DFT results

DFT-LDA gives GeSb2Se4 in R-3m a conventional cell volume (hexagonal axes) of 487.6 Å³ and a number of formula units Z of 3.
r²SCAN predicts that Sn₂Zn₃ON₄ in Cmc2₁ has a conventional cell volume of 528.4 Å³, a number of atoms in the cell of 40 and a volume per atom of 13.21 Å³.
r²SCAN predicts that Cd₂HgMgTe₄ in Cm has a conventional cell volume of 559.6 Å³ and a number of formula units Z of 2.
GGA-PBEsol predicts that Sr₆CN₂Te in P4/mmm has a conventional cell volume (Z = 1) of 253.3 Å³.